DFT results

compound, symmetry, functional, result
Be2B3P7O24, P2, r2SCAN+rVV10, unit cell volume 396.0 Å³; number of atoms in the cell 36; volume per atom 11.00 Å³
ZrNb5, C2/m, PET-MAD-S 1.6 (machine-learned potential), unit cell volume (Z = 2) 226.7 Å³; volume per atom 18.90 Å³
TaWV2S8, P3m1, r2SCAN+D3(BJ), unit cell volume 217.4 Å³; number of formula units Z 1
Sn3As4, P63/m, PET-OMat-S (machine-learned potential), unit cell volume (14 atoms) 466.3 Å³
NaAl(CO3)(OH)2, Imma, r2SCAN meta-GGA, unit cell volume (40 atoms) 389.6 Å³
Y2GeS, R-3m, WC, unit cell volume (hexagonal axes) 270.3 Å³; number of formula units Z 3
Cu6SnWSe4S4, Imm2, B3LYP+SOC, unit cell volume 733.3 Å³; number of formula units Z 2
Zn2InAl, R-3m, r2SCAN meta-GGA, unit cell volume (hexagonal axes) 216.4 Å³; number of formula units Z 3; volume per atom 18.03 Å³